ScPdCu in #63
functional: r2SCAN
reflection dip wavelength λ_dip: 510 nm
minimum reflectance of the dip: 42 %